DFT results

We ran GGA-PBEsol on CaAgCd (Pnma) (wavelength: 350, thickness: 10) and found that its minimum principal-axis plasma energy ħω_p,min is 4.39 eV, its intermediate principal plasma energy normalized to the largest is 0.85, its reflectance R at λ = 350 nm is 51 %, its plasmonic figure of merit −ε′/ε″ at 350 nm is 0.80, its L* value is 89 and its a* (redness/greenness) is -1.
We ran r2SCAN+rVV10 on K2CaHg (Pbcm) and found that its minimum principal-axis plasma energy ħω_p,min is 2.58 eV, its flat-surface solar absorptance is 29 %, its plasmonic figure of merit −ε′/ε″ at 555 nm is 1.64, its reflectance R at λ = 555 nm is 69 %, its visible light transmittance of a film 10 nm thick is 69 % and its variation of reflectance R with polarisation at 555 nm is 15 points.
We ran r2SCAN meta-GGA on Nb₅Mo₄Pd (P4/mmm) (wavelength: 633, thickness: 10) and found that its minimum principal-axis plasma energy ħω_p,min is 4.60 eV, its reflectance R at λ = 633 nm is 66 %, its plasmonic figure of merit −ε′/ε″ at 633 nm is 0.34, its L* value is 82, its a* (redness/greenness) is 3 and its b* component in CIE L*a*b* color space is 4.
When MoSi (Pm3̄m) is calculated with r2SCAN meta-GGA, the minimum principal-axis plasma energy ħω_p,min is 7.97 eV, the flat-surface solar absorptance is 21 %, the plasmonic figure of merit −ε′/ε″ at 633 nm is 1.84, the reflectance R at λ = 633 nm is 83 %, the variation of reflectance R with polarisation at 633 nm is 0 points and the intermediate principal plasma energy normalized to the largest is 1.
When YCI (C2/m) is calculated with r2SCAN+rVV10, the minimum principal-axis plasma energy ħω_p,min is 0.58 eV, the flat-surface solar absorptance is 61 %, the plasmonic figure of merit −ε′/ε″ at 633 nm is 0.00 and the reflectance R at λ = 633 nm is 33 %.
We ran r2SCAN meta-GGA on Ta₃N₄ (Amm2) and found that its minimum principal-axis plasma energy ħω_p,min is 1.24 eV, its flat-surface solar absorptance is 62 %, its plasmonic figure of merit −ε′/ε″ at 633 nm is 0.00 and its reflectance R at λ = 633 nm is 36 %.
When Sr₂Zn₃ (Immm) (wavelength: 555, thickness: 10) is calculated with GGA-PBEsol, the minimum principal-axis plasma energy ħω_p,min is 2.91 eV, the intermediate principal plasma energy normalized to the largest is 0.93, the reflectance R at λ = 555 nm is 65 %, the plasmonic figure of merit −ε′/ε″ at 555 nm is 1.08, the L* value is 84 and the a* (redness/greenness) is -2.
When MgAl₂Ge₃ (P2/m) (wavelength: 300, thickness: 10) is calculated with GGA-PBEsol, the minimum principal-axis plasma energy ħω_p,min is 8.34 eV, the reflectance R at λ = 300 nm is 86 %, the plasmonic figure of merit −ε′/ε″ at 300 nm is 3.24, the L* value is 93, the a* (redness/greenness) is 0.00 and the b* component in CIE L*a*b* color space is 0.00.